First-principles data

crystal; symmetry; theory; refractive index at long wavelengths; electronic permittivity; refractive index at 589 nm; birefringence at long wavelengths; birefringence at 589 nm; Abbe number
Ag1 Ba1 Cl6 La1; P-31c; r²SCAN+rVV10 shifted to the HSE06 gap; 1.71; 2.92; 1.73; 0.006; 0.006; 42